First-principles data

Calculations on intermetallic Ca2Zn15Ga2(11-20) surface in R-3m with r2SCAN yield a surface energy of 0.93 J m⁻².